| Compound | Space group | Theory | Result |
|---|---|---|---|
| Ni3CuAl2 intermetallic | P3m1, #156 | hybrid DFT (HSE06) | cell volume (Z = 1) 71.96 Å³ |
| CoNiCd2Sb8 | P-1 | WC | unit cell volume 282.9 Å³; number of formula units Z 1; volume per atom 23.58 Å³ |
| V3CrRh20 | Fmm2 | r²SCAN+rVV10 | cell volume (96 atoms) 1283 Å³; volume per atom 13.36 Å³ |
| beta-indium monoselenide | - | PET-OMAD-S+D3(BJ) (machine-learned potential) | unit cell volume (8 atoms) 220.0 Å³ |
| NaLaLiInCl6 | R3, #146 | r²SCAN0+SOC | conventional cell volume (hexagonal axes) 845.7 Å³; number of atoms in the cell 30 |
| SrAl2SiO6 | Cmcm | DFT (r2SCAN) | unit cell volume 467.2 Å³; number of atoms in the cell 40 |
| SrMg2Zn2 intermetallic | C2/m, #12 | hybrid DFT (HSE06) | unit cell volume 258.4 Å³; number of formula units Z 2 |
| Cd2Mn3O8 | C2/m | r²SCAN+U | volume of the conventional unit cell (26 atoms) 293.3 Å³ |
| zirconium nickel telluride (ZrNi2Te3) | P2_1/m, #11 | rev-vdW-DF2 | unit cell volume 282.4 Å³; number of formula units Z 2 |
| sodium uranium oxide (Na2UO3) | C2/m, #12 | DFT (PBEsol) | unit cell volume 336.5 Å³; number of formula units Z 4; volume per atom 14.02 Å³ |
| MgY3Ga2 intermetallic | P4/mmm, #123 | hybrid DFT (HSE06) | unit cell volume 144.8 Å³; number of atoms in the cell 6 |
| MgPt6Al intermetallic | P4/mmm, #123 | DFT (r2SCAN) | conventional cell volume 119.4 Å³; number of formula units Z 1 |
| AuNa2AsS4 | Pmn21 | DFT (PBEsol) | conventional cell volume 366.6 Å³; number of atoms in the cell 16 |
| lutetium platinum aluminum silicide (Lu3Pt3AlSi2) | P-62m, #189 | DFT (r2SCAN) | cell volume (Z = 1) 158.0 Å³ |
| manganese tantalate | P4_2/mnm, #136 | DFT (r2SCAN) | unit cell volume 211.5 Å³; number of formula units Z 2; volume per atom 11.75 Å³ |
| zirconium osmium iridium antimonide (Zr2OsIrSb2) | P-4m2, #115 | DFT (r2SCAN) | volume of the conventional unit cell (Z = 1) 127.4 Å³ |
| sodium lithium sulfide (NaLi3S6) | Cm, #8 | DFT (PBEsol) | cell volume (20 atoms) 379.8 Å³ |
| SrBa intermetallic | Pm-3m, #221 | DFT (PBEsol) | unit cell volume 110.3 Å³; number of formula units Z 1 |
| Ru5Rh7 intermetallic | P3m1, #156 | DFT (r2SCAN) | volume of the conventional unit cell 163.6 Å³; number of formula units Z 1; volume per atom 13.63 Å³ |
| rubidium lithium gold bromide (RbLiAuBr4) | Pmmm, #47 | DFT (PBEsol) | unit cell volume 213.3 Å³; number of atoms in the cell 7 |
| NiRu | Pm-3m | DFT (LDA) | cell volume 23.29 Å³; number of atoms in the cell 2 |
| TaRh5Zn4 intermetallic | P4/mmm, #123 | DFT (r2SCAN) | unit cell volume (Z = 1) 139.3 Å³; volume per atom 13.93 Å³ |
| hafnium oxide (Hf3O) | R-3c, #167 | hybrid DFT (HSE06) | volume of the unit cell (hexagonal axes, 24 atoms) 414.2 Å³ |
| Sr2Ca2Mg2As3P | Cm | PET-OMat-S+D3(BJ) (machine-learned potential) | unit cell volume 502.7 Å³; number of formula units Z 2 |